Computed values

* CdCu2GeTeS3 in Cm, cadmium vacancy (V_Cd), in the growth regime where the defect forms most readily: r²SCAN with HSE06 band edges defect formation enthalpy with the Fermi energy at midgap 0.83 eV
* kyanite (Al2SiO5), boron replacing silicon (B_Si), Wyckoff position 2i (0.21, 0.7, 0.07), at the chemical potential limit that most favours the defect: r²SCAN with HSE06 band edges (remark: further charges may be stable) defect formation enthalpy with the Fermi energy at midgap 0.50 eV
* ordered CuGaTe0.5S1.5 in C2, copper vacancy (V_Cu), in the growth regime where the defect forms most readily: r²SCAN with HSE06 band edges defect formation enthalpy with the Fermi energy at midgap -0.07 eV
* sarabauite (CaSb10O10S6), oxygen antisite on the sulfur site (O_S), Wyckoff position 8f (0.17, 0.07, 0.31), at the chemical potential limit most favorable to the defect: r²SCAN with HSE06 band edges (remark: further charges may be stable; The perfect crystal gains by a distortion that a defect or a carrier set off in another calculation, so it is probably unstable at 0 K, and these numbers are for the undistorted form) defect formation enthalpy with the Fermi energy at midgap 0.12 eV
* K2NiF4-type calcium orthogermanate in I4/mmm, germanium antisite on the calcium site (Ge_Ca), in the growth regime where the defect forms most readily: r²SCAN with HSE06 band edges defect formation enthalpy with the Fermi energy at midgap 2.33 eV
* sulvanite VCu3S4 in P-43m, vanadium antisite on the copper site, in the growth regime where the defect forms most readily: r²SCAN with HSE06 band edges defect formation enthalpy with the Fermi energy at midgap 1.45 eV
* Ti3GeO8 in C222, germanium vacancy (V_Ge), in the growth regime where the defect forms most readily: r²SCAN with HSE06 band edges (remark: further charges may be stable) defect formation enthalpy with the Fermi energy at midgap 4.60 eV
* K3P6N11 in P4132, Si on N's site, site 12d at 0.12 0.2 0.45, in equilibrium with the phases into which the crystal would decompose: r²SCAN with HSE06 band edges defect formation enthalpy with the Fermi energy at midgap 4.82 eV
* Nb2ZrZnO8 in P2, zirconium vacancy (V_Zr), in the growth regime where the defect forms most readily: r²SCAN with HSE06 band edges (remark: further charges may be stable) defect formation enthalpy with the Fermi energy at midgap 3.38 eV
* Zn2GaPN4 in I-4, Li on Zn's site, site 2c at 0 0.5 0.25, in equilibrium with the phases into which the crystal would decompose: r²SCAN with HSE06 band edges (remark: further charges may be stable) defect formation enthalpy with the Fermi energy at midgap 0.81 eV
* BiCuO2 in P21/m, Pr on Bi's site, in the growth that favours it most: r²SCAN+rVV10 with HSE06 band edges defect formation enthalpy with the Fermi energy at midgap 0.44 eV
* Ti3O3N2 in Cm, fluorine replacing oxygen (F_O), lattice site 2a (0.91 0 0.56), host decomposition products as atomic reservoirs: r²SCAN with HSE06 band edges defect formation enthalpy with the Fermi energy at midgap -0.55 eV
* AlGa2N3 in Imm2, silicon replacing aluminum (Si_Al), in the growth regime where the defect forms most readily: r²SCAN with HSE06 band edges defect formation enthalpy with the Fermi energy at midgap -0.57 eV
* α-neodymium metaborate, zirconium replacing neodymium (Zr_Nd), in the growth regime where the defect forms most readily: r²SCAN with HSE06 band edges defect formation enthalpy with the Fermi energy at midgap 1.31 eV
* beta-PbO in Pbcm, interstitial Li, in the growth that favours it most: r²SCAN+rVV10 with HSE06 band edges defect formation enthalpy with the Fermi energy at midgap 0.92 eV
* Ga2TeSe2 in I41md, tellurium antisite on the selenium site (Te_Se), in the growth regime where the defect forms most readily: r²SCAN+rVV10 with HSE06 band edges defect formation enthalpy with the Fermi energy at midgap 0.14 eV
* Sr2ScGaS5 in Cmc21, Zr on Sc's site, in the growth that favours it most: r²SCAN with HSE06 band edges (remark: further charges may be stable) defect formation enthalpy with the Fermi energy at midgap -0.52 eV
* InLaGeS4 in P21, lanthanum antisite on the indium site (La_In), in the growth regime where the defect forms most readily: r²SCAN+rVV10 with HSE06 band edges (remark: further charges may be stable) defect formation enthalpy with the Fermi energy at midgap 1.16 eV
* Bi2WO10Te2 in C2/c, fluorine replacing oxygen (F_O), Wyckoff position 8f (0.22, -0.0, 0.45), at the chemical potential limit most favorable to the defect: r²SCAN+rVV10 with HSE06 band edges defect formation enthalpy with the Fermi energy at midgap 0.21 eV
* Sc2S3 in C2/m, interstitial H, in the growth that favours it most: r²SCAN with HSE06 band edges (remark: further charges may be stable) defect formation enthalpy with the Fermi energy at midgap 0.86 eV
* Bi2DyO4I in P4/mmm, fluorine replacing oxygen (F_O), in the growth regime where the defect forms most readily: r²SCAN with HSE06 band edges defect formation enthalpy with the Fermi energy at midgap -0.18 eV
* lithium orthoantimonate (Li3SbO4) in P2/c, lithium vacancy (V_Li), 2f site at (0.5, 0.89, 0.25), at the chemical potential limit giving the lowest defect formation energy: r²SCAN with HSE06 band edges (remark: further charges may be stable) defect formation enthalpy with the Fermi energy at midgap 0.98 eV
* inverse spinel zinc orthostannate in P4122, zinc antisite on the tin site (Zn_Sn), in the growth regime where the defect forms most readily: r²SCAN with HSE06 band edges (remark: further charges may be stable) defect formation enthalpy with the Fermi energy at midgap 2.60 eV
* MgZn2As2O8 in P21/c, fluorine replacing oxygen (F_O), Wyckoff site 4e at 0.28, 0.64, 0.46, growth conditions giving the lowest defect formation energy: r²SCAN with HSE06 band edges defect formation enthalpy with the Fermi energy at midgap 0.84 eV